First-principles data

When Li₃FeF₆ (C2/m, no. 12) is calculated with r2SCAN+U, the cell volume is 209.6 Å³, the number of formula units Z is 2 and the volume per atom is 10.48 Å³.
When ordered AcTe₀.₅Se₀.₅ (Fd3̄m, no. 227) is calculated with r2SCAN+rVV10, the conventional cell volume is 2182 Å³ and the number of atoms in the cell is 64.
We ran r²SCAN on B1 ZrN and found that its unit cell volume is 96.44 Å³ and its number of atoms in the cell is 8.
When Fe₆CoSb₄ (P4/mmm, no. 123) is calculated with r²SCAN, the unit-cell volume (Z = 1) is 198.6 Å³.
We ran r²SCAN on Ti₃Tc₂₃Si₃ (R3m, no. 160) and found that its volume of the conventional unit cell (hexagonal axes) is 1245 Å³, its number of atoms in the cell is 87 and its volume per atom is 14.31 Å³.
When Mg₂TaO₃ (P3̄m1, no. 164) is calculated with rSCAN, the unit cell volume is 57.90 Å³, the number of formula units Z is 1 and the volume per atom is 9.649 Å³.
When Ba₃Al₂Si₂ (Immm, no. 71) is calculated with PBE, the conventional cell volume is 441.1 Å³ and the number of formula units Z is 2.
We ran PET-OMAD-S (machine-learned potential) on YHf₂B₆ (P6/mmm, no. 191) and found that its unit cell volume (9 atoms) is 93.33 Å³ and its volume per atom is 10.37 Å³.
We ran r²SCAN on YCuAs2 (I4/mmm) and found that its volume of the unit cell is 299.7 Å³ and its number of formula units Z is 4.
When La₂Rh₂Sn (Immm, no. 71) is calculated with r²SCAN, the unit cell volume (Z = 2) is 234.7 Å³ and the volume per atom is 23.47 Å³.
When ordered LaTe₀.₅Se₀.₂₅S₀.₂₅ (P2/m, no. 10) is calculated with HSEsol, the cell volume is 234.2 Å³ and the number of atoms in the cell is 8.
When K₂Fe₃Ge₅O₁₄ (P1̄, no. 2) is calculated with PBE+U, the cell volume V (Z = 1) is 333.8 Å³ and the volume per atom is 13.91 Å³.
When Hf3Zr2TiGe3 (Amm2) is calculated with MACE-MPA-0 (machine-learned potential), the volume of the conventional unit cell (Z = 2) is 340.5 Å³ and the volume per atom is 18.92 Å³.
We ran vdW-DF3-opt2 on LaBiOSeS (P4/nmm, no. 129) and found that its volume of the conventional unit cell (10 atoms) is 238.5 Å³.
When Nb5In (P4/mmm) is calculated with PET-OMat-S (machine-learned potential), the unit-cell volume is 113.7 Å³ and the number of atoms in the cell is 6.
We ran r²SCAN on FeNi₃S₄ (P4̄3m, no. 215) (remark: doubtful) and found that its cell volume (8 atoms) is 136.6 Å³.
When Rh₂CdIn₃ (Fmmm, no. 69) is calculated with PET-MAD-S 1.6 (machine-learned potential), the unit-cell volume (Z = 4) is 505.3 Å³.
We ran HSE06 on antifluorite Mg₂C and found that its cell volume V is 158.4 Å³ and its number of atoms in the cell is 12.
When K₂CrO₄ (P3̄m1, no. 164) is calculated with r²SCAN, the volume of the conventional unit cell (Z = 2) is 243.3 Å³.
When LiPtGa₂ (Fm3̄m, no. 225) is calculated with LDA, the unit-cell volume is 219.7 Å³ and the number of atoms in the cell is 16.
When TiW(PO₄)₃ (R3c, no. 161) is calculated with r2SCAN+U, the cell volume V (hexagonal axes, Z = 6) is 1388 Å³.
We ran r2SCAN+D3(BJ) on Bi3SbTe6 (Cm) and found that its unit cell volume (Z = 2) is 688.8 Å³.
When Hf₂GeN (P6₃/mmc, no. 194) is calculated with HSE12s, the cell volume (8 atoms) is 121.3 Å³.
When NbV₂C₂ (R3̄m, no. 166) is calculated with LDA, the unit-cell volume (hexagonal axes, Z = 3) is 162.1 Å³ and the volume per atom is 10.80 Å³.